Simulation summary

With GW (G0W0@r2SCAN), we obtain for HgCr2O4 [I41/amd] (-3% biaxial strain in the (100) plane, other dimensions held) a theoretical smallest direct gap of 2.215 eV.